At the DFT-r2SCAN level, Y5N (C2/m) shows a density of states within about 0.4 eV of the Fermi energy of 1.077 states/eV per atom. According to DFT-PBEsol, a neutral O vacancy defect (next to 2 Sc) in Ba₃Sc₂ZrO₉ (P-3m1) (simulation box of 30 atoms) has a density of states within about 0.4 eV of the Fermi energy of 0.610 states/eV per atom. At the vdW-DF-cx level, SnTa₃Se₆Te₂ (P3m1) (at a pressure of 4.5 GPa) shows a density of states within about 0.4 eV of the Fermi energy of 0.534 states/eV per atom. According to HSE12s, Ti₇VC₄ (R3m) has a density of states within about 0.4 eV of the Fermi energy of 0.428 states/eV per atom. At the DFT-HSE06 level, cubic BaFeO3 (Pm-3m) shows a density of states within about 0.4 eV of the Fermi energy of 0.097 states/eV per atom, a spin polarization P close to the Fermi level of 93.27 % and a maximum atom-resolved spin moment of 3.724 Bohr magnetons. At the OFR2 level, VPdPt₄ (C2/m) shows a density of states within about 0.4 eV of the Fermi energy of 1.083 states/eV per atom. According to GFN1-xTB (tight binding), TiPtS₂Se₂ (P-3m1) (remark: doubtful: it relaxed to a cell whose proportions differ from the given one's by over 8%) has a density of states within about 0.4 eV of the Fermi energy of 1.216 states/eV per atom. At the HSE12 level, a neutral La vacancy defect in LaIrRhSnP (P4/nmm) (simulation box of 30 atoms) shows a density of states within about 0.4 eV of the Fermi energy of 0.334 states/eV per atom. According to DFT-PBEsol, Ge₃Si₂C (P3m1) (under uniaxial strain of -1.5% in the [0001] direction) has a density of states within about 0.4 eV of the Fermi energy of 0.153 states/eV per atom, a strain energy per atom of 2.883 meV/atom and a uniaxial stress (tension positive) of -3.321 GPa. According to DFT-PBEsol, Ba4CuPt7 (Cmm2) (close pair) has a density of states within about 0.4 eV of the Fermi energy of 0.458 states/eV per atom and an energy of the pair relative to the two isolated defects of 0.094 eV. According to TM, a neutral Ru vacancy defect in LaRu₂Ga₃ (P6/mmm) (simulation box of 36 atoms) has a density of states within about 0.4 eV of the Fermi energy of 0.809 states/eV per atom. At the DFT-r2SCAN level, In₅GaN₃Sb₃ (P3m1) shows a density of states within about 0.4 eV of the Fermi energy of 0.297 states/eV per atom. At the DFT-PBEsol level, VCu₂ (Immm) shows a density of states within about 0.4 eV of the Fermi energy of 0.855 states/eV per atom, a Hill-averaged shear modulus G_H of 51.61 GPa, a Hill-averaged Young's modulus of 141.6 GPa, a highest phonon frequency at q = 0 for the cell used in the calculation of 292.2 1/cm, a Poisson's ratio ν_H in the Hill approximation of 0.372 and a polycrystalline P-wave velocity of 5.514 km/s. According to MGGAC, K₃NiO₂ (P4₂/mnm) (remark: doubtful: the average over energy may be far from the value at the Fermi level itself, and can even change the other way) has a density of states within about 0.4 eV of the Fermi energy of 0.468 states/eV per atom. According to DFT-HSE06, ScZrNi4Ga2 (Amm2) has a density of states within about 0.4 eV of the Fermi energy of 0.486 states/eV per atom. At the DFT-PBEsol level, a neutral Al-on-Mo antisite in WMo2Al (Fm-3m) (32-atom cell) shows a density of states within about 0.4 eV of the Fermi energy of 0.850 states/eV per atom. According to MS-B86bl, TiNb₂Mo₄Al (C2/m) (remark: doubtful: the average over energy may be far from the value at the Fermi level itself, and can even change the other way) has a density of states within about 0.4 eV of the Fermi energy of 0.953 states/eV per atom. According to DFT-HSE06, a neutral Ag-on-Pt antisite (4-fold site) in Sr2Pt3AgSn4 (P-4m2) (30-atom cell) has a density of states within about 0.4 eV of the Fermi energy of 0.357 states/eV per atom. At the DFT-PBEsol level, an Ag substitutional on Y in ThSi2-type yttrium disilicide (I4₁/amd) (10% Ag doping) shows a density of states within about 0.4 eV of the Fermi energy of 0.427 states/eV per atom. At the LAK level, In₄Ga₂N₃As₃ (P-4m2) shows a density of states within about 0.4 eV of the Fermi energy of 0.132 states/eV per atom. At the DFT-r2SCAN level, a B substitutional on C in Cr₅Ge₃C (P6₃/mcm) (25% B doping) shows a density of states within about 0.4 eV of the Fermi energy of 0.659 states/eV per atom, a spin polarization P close to the Fermi level of 30.00 %, a net spin magnetization integrated over the cell of 29.09 Bohr magnetons and a maximum atom-resolved spin moment of 2.221 Bohr magnetons. According to LDA+SOC, Ba₅Mg₆ (P-6m2) has a density of states within about 0.4 eV of the Fermi energy of 1.052 states/eV per atom. At the optB88-vdW level, Al substituting for Si in Co3Si (P63/mmc) (1 in 6) shows a density of states within about 0.4 eV of the Fermi energy of 1.424 states/eV per atom, a spin polarization P close to the Fermi level of -44.39 %, a net spin magnetization integrated over the cell of 17.31 Bohr magnetons and a maximum atom-resolved spin moment of 1.020 Bohr magnetons. According to DFT (LDA), Hf2ZrS2Se2Te2 (C2/m) has a density of states within about 0.4 eV of the Fermi energy of 0.210 states/eV per atom.